Simulation summary

Crystal  Space group  Case  Theory  Remark  Result
NbAl  P63/mmc  -  PBEsol+DMFT  -  largest lasting moment of a d shell in the paramagnet 0.089 μB; largest instantaneous moment of a d shell 1.742 μB; mass enhancement of the quasiparticles 1.102
ZrTiMoPt  F-43m  -  DFT (r2SCAN)  -  nearest neighbours (Ti–Mo) 2.80 Å; nearest neighbours (Zr–Mo) 2.80 Å; nearest neighbours (Zr–Pt) 2.80 Å
Al₅AgY₆  Cmmm, no. 65  -  DFT (r2SCAN)  metallic, and in good metals electrons carry most of the heat  bulk over shear modulus 1.96; longitudinal sound speed 4.99 km/s; transverse sound speed 2.75 km/s; mean sound speed 3.06 km/s; Debye temperature 318 K; minimum lattice thermal conductivity 0.71 W/(m K)
diantimony trisulfide  C2/m, no. 12  manganese substitutional on antimony, 4i site at (0.25, 0, 0.68)  r2SCAN+rVV10 with HSE06 band edges  -  transition level above valence band (-2/-3) 1.62 eV; transition level below conduction band (-2/-3) 0.14 eV
ordered Sc₀.₂₅Al₀.₇₅N  Amm2, no. 38  +2% (010) biaxial strain  DFT (r2SCAN)  -  volume 11.7 Å³ per atom
SiTeS  P2₁/c, no. 14  -  r2SCAN+rVV10  -  bulk modulus 14 GPa
K₂CsP  Fm3̄m, no. 225  -  DFT (r2SCAN)  -  static dielectric constant 19.0
BaPtS₂O₈  C2/m, no. 12  -  DFT (r2SCAN)  -  calculated least direct gap with spin-orbit coupling 2.22 eV
AlInIr₂Ti₂Mg₂  P4̄m2, no. 115  -0.5% (001) biaxial strain  GW (G0W0@PBEsol)  -  onset of strong absorption (10 per μm) 1.674 eV; reflectance at 589 nm 56.32 %; refractive index at 589 nm 6.112; extinction coefficient at 589 nm 2.321; refractive index at 193 nm 1.474; extinction coefficient at 193 nm 2.439
orthorhombic dicalcium germanide  -  vanadium substitutional on calcium, 4c site (0.15, 0.25, 0.58), most favorable growth conditions for this defect  r2SCAN with HSE06 band edges  -  formation energy with Fermi level in mid gap 1.27 eV
Al₁₆Ir₁₉Si₂₆  C2, no. 5  -  DFT (r2SCAN)  -  states at Fermi level 0.26 per eV per atom
VTi2Pt2S10  P-3m1  -  DFT (LDA)  doubtful: it includes the strain energy of another functional's geometry  formation energy -1.03 eV per atom